First-principles data

C₁₆H₆N₄O₄ in P2₁ was studied in r2SCAN+rVV10, where its unit-cell volume (60 atoms) equals 624.0 Å³.
Within PBEsol+D3(BJ), La1 Li1 O2 in R-3m is found to have a unit-cell volume (hexagonal axes) of 208.6 Å³, a number of atoms in the cell of 12 and a volume per atom of 17.38 Å³.
Cr1 Ga2 Ti6 in P-62m was studied in DFT (r2SCAN), where its unit-cell volume equals 148.2 Å³ and its number of formula units Z equals 1.
Within MS-PBEl, niobium germanium carbide MAX phase in P6₃/mmc is found to have a unit-cell volume (8 atoms) of 114.1 Å³ and a volume per atom of 14.26 Å³.
Within DFT (r2SCAN), In4 Pd2 Y1 in P4/mmm is found to have a unit-cell volume (Z = 1) of 151.6 Å³.
Within r2SCANh, Ca1 Li1 Sb1 in Pnma is found to have a unit-cell volume (12 atoms) of 294.6 Å³.
L10 PdCd was studied in DFT (r2SCAN), where its unit-cell volume equals 33.80 Å³, its number of formula units Z equals 1 and its volume per atom equals 16.90 Å³.
Within DFT-PBEsol, Ga1 Rh1 Sr2 in R3m is found to have a unit-cell volume (hexagonal axes) of 380.8 Å³, a number of atoms in the cell of 12 and a volume per atom of 31.74 Å³.
Cs2KRhCl6 in Fm-3m was studied in DFT (LDA), where its unit-cell volume (40 atoms) equals 1083 Å³.
Within DFT-PBEsol, Co1 In2 Zr6 in P-62m is found to have a unit-cell volume of 186.8 Å³ and a number of formula units Z of 1.
Within SevenNet-0 (machine-learned potential), GaB2P3 in P3m1 is found to have a unit-cell volume (6 atoms) of 84.86 Å³.
Within WC, Sc2HfIn3 in P4/mmm is found to have a unit-cell volume (Z = 1) of 128.6 Å³ and a volume per atom of 21.43 Å³.
Within PET-OMat-S (machine-learned potential), Au1 Mg2 Sc1 in P4mm is found to have a unit-cell volume of 83.33 Å³ and a number of atoms in the cell of 4.
Ag4 La1 Si2 in P2/m was studied in DFT (r2SCAN), where its unit-cell volume (7 atoms) equals 133.6 Å³.
Al3 As1 P2 in P3m1 was studied in rSCAN, where its unit-cell volume (Z = 1) equals 127.5 Å³.
Within AM05, Ag1 Cu1 In1 Pt1 in Pmmm is found to have a unit-cell volume of 62.74 Å³ and a number of formula units Z of 1.
Within DFT (r2SCAN), Ag1 In1 Mg1 Se3 in Cm is found to have a unit-cell volume (12 atoms) of 330.0 Å³.
Ir1 Mn1 Rh2 in I-4m2 was studied in DFT (r2SCAN), where its unit-cell volume equals 110.4 Å³, its number of formula units Z equals 2 and its volume per atom equals 13.80 Å³.
Ge1 S2 Sc2 Te2 in Imm2 was studied in DFT (r2SCAN), where its unit-cell volume (Z = 2) equals 352.6 Å³ and its volume per atom equals 25.18 Å³.
Li2 P1 Rb1 S4 in I-42m was studied in DFT (r2SCAN), where its unit-cell volume equals 360.8 Å³ and its number of formula units Z equals 2.
Within DFT (r2SCAN), Hf2Cr4Ge5 in Ibam is found to have a unit-cell volume (Z = 4) of 691.7 Å³.
ordered Cs₀.₅K₀.₅S in Imm2 was studied in DFT (r2SCAN), where its unit-cell volume equals 311.2 Å³ and its number of atoms in the cell equals 8.
nickel(II) sulfide (NiS) in F-43m was studied in DFT (LDA), where its unit-cell volume equals 120.1 Å³ and its number of formula units Z equals 4.
α-PbO2-type magnesium hydride was studied in DFT (r2SCAN), where its unit-cell volume equals 118.6 Å³ and its number of atoms in the cell equals 12.
B1 In1 N2 in P-6m2 was studied in rev-vdW-DF2, where its unit-cell volume equals 154.2 Å³ and its number of formula units Z equals 3.
Mo1 O9 W2 in Cmmm was studied in PET-MAD-S 1.6 (machine-learned potential), where its unit-cell volume (24 atoms) equals 357.5 Å³ and its volume per atom equals 14.90 Å³.
Al4 Co5 W1 in P4/mmm was studied in DFT (r2SCAN), where its unit-cell volume equals 115.2 Å³, its number of formula units Z equals 1 and its volume per atom equals 11.52 Å³.
Within DFT (r2SCAN), Ag5 Ni1 in Cmmm is found to have a unit-cell volume (12 atoms) of 193.5 Å³.
Within revPBE, zinc germanium nitride (ZnGeN₂) in P3m1 is found to have a unit-cell volume (4 atoms) of 48.79 Å³.
Within DFT-PBEsol, Ga4 In1 Mg1 S8 in F-43m is found to have a unit-cell volume (Z = 4) of 1110 Å³.
Sn2Si4C5Ge in P3m1 was studied in rev-vdW-DF2, where its unit-cell volume equals 167.9 Å³ and its number of formula units Z equals 1.
B1 Ba1 Bi1 O4 in Pna2₁ was studied in DFT (r2SCAN), where its unit-cell volume equals 419.4 Å³ and its number of atoms in the cell equals 28.